Within PBEsol+DMFT, Ti2Au4Ni2B (I4/mmm, No. 139) is found to have an electronic heat capacity coefficient γ of 43.794 mJ/(mol K²). CaNbIr2Al (I-4m2, No. 119) was studied in r²SCAN, where its energy above hull equals 8 meV/atom, its cohesive energy equals 5.98 eV/atom, its states at Fermi level equals 0.75 per eV per atom, its unenhanced Sommerfeld coefficient equals 8.80 mJ/(mol K²), its density equals 9.39 g/cm³ and its formation energy with spin-orbit coupling equals -0.707 eV/atom. Within a learned potential, harmonic, on a structure that the potential relaxed and DFT didn't, zincblende MgS is found to have a ratio of the lowest phonon gap's upper edge to its lower (1 if there is no gap) by a learned potential of 1.08, a zero-point energy by a learned potential of 47.4 meV per atom and a vibrational entropy at 298 K by a learned potential of 49.2 J/(mol K). In the lab, MgS (cubic, Fm-3m) shows a standard entropy of 50.3 J/(mol K) (298 K). Within PBEsol+DMFT, MgTiRuIr (F-43m, No. 216) (-2% biaxial strain in the (111) plane) is found to have an electronic heat capacity coefficient γ of 6.980 mJ/(mol K²). Within r²SCAN, URuSb (P-62m, No. 189) is found to have a cohesive energy of 5.28 eV/atom, a states at Fermi level of 0.65 per eV per atom, an unenhanced Sommerfeld coefficient of 4.62 mJ/(mol K²), a density of 12.08 g/cm³ and a formation energy with spin-orbit coupling of -0.520 eV/atom. Fe3Si (Fm-3m, No. 225) was studied in r²SCAN, where its energy above hull equals 15 meV/atom, its cohesive energy equals 4.87 eV/atom, its states at Fermi level equals 0.69 per eV per atom, its unenhanced Sommerfeld coefficient equals 6.48 mJ/(mol K²) and its density equals 7.31 g/cm³. Experimentally, Fe3Si (Fm-3m) has a density of 7.191 g/cm³ (single crystal, 293 K). Within r2SCAN+U, Ba2BiFeO6 (Fm-3m, No. 225) is found to have a vibrational entropy (50 K) of 19 J/(mol K), a vibrational entropy (100 K) of 73 J/(mol K), a vibrational entropy (200 K) of 176 J/(mol K), a vibrational entropy (298 K) of 256 J/(mol K), a vibrational entropy (600 K) of 416 J/(mol K) and a vibrational entropy (1000 K) of 540 J/(mol K). Within r²SCAN, ScNiGa4 (Cmcm) is found to have an energy above hull of 25 meV/atom, a cohesive energy of 3.83 eV/atom, a states at Fermi level of 0.29 per eV per atom, an unenhanced Sommerfeld coefficient of 4.08 mJ/(mol K²) and a density of 6.71 g/cm³. Sc6AuSb2 (P-62m) was studied in r²SCAN, where its energy above hull equals 35 meV/atom, its cohesive energy equals 4.43 eV/atom, its states at Fermi level equals 0.63 per eV per atom, its unenhanced Sommerfeld coefficient equals 13.41 mJ/(mol K²), its density equals 5.70 g/cm³ and its formation energy with spin-orbit coupling equals -0.817 eV/atom. CaPdZnSn2 (I-4m2) was studied in r²SCAN, where its energy above hull equals 82 meV/atom, its cohesive energy equals 3.33 eV/atom, its states at Fermi level equals 0.36 per eV per atom, its unenhanced Sommerfeld coefficient equals 4.25 mJ/(mol K²), its density equals 6.55 g/cm³ and its formation energy with spin-orbit coupling equals -0.492 eV/atom. Within r²SCAN, Ta2SnB (P6_3/mmc, No. 194) is found to have an energy above hull of 58 meV/atom, a cohesive energy of 6.76 eV/atom, a states at Fermi level of 0.48 per eV per atom, an unenhanced Sommerfeld coefficient of 4.48 mJ/(mol K²), a density of 12.63 g/cm³ and a formation energy with spin-orbit coupling of -0.426 eV/atom. Cu3Al with Au on 9 of 18 Cu sites and Zn on 3 of 6 Al sites was studied in r²SCAN, where its volume change on forming from the elements equals -2.02 %, its heat of formation equals -0.192 eV/atom and its energy above competing phases equals -0.0093 eV/atom.